Computed values

[r2SCAN meta-GGA] MgTi₂O₄ (R3m, rhombohedral), wavelength: 555, thickness: 200: red–green coordinate a* = 26, b* = 29, CIELAB chroma = 39, fraction of incident solar radiation absorbed by a flat surface = 65 %, spectral bandwidth of optical hyperbolicity = 0.29 eV
[DFT (PBEsol)] Li₂MgGa (F4̄3m, cubic), wavelength: 633, thickness: 10: red–green coordinate a* = -11, b* = -13, CIELAB chroma = 17, fraction of incident solar radiation absorbed by a flat surface = 33 %, visible light transmittance of a film 10 nm thick = 15 %, spectral bandwidth of optical hyperbolicity = 0.00 eV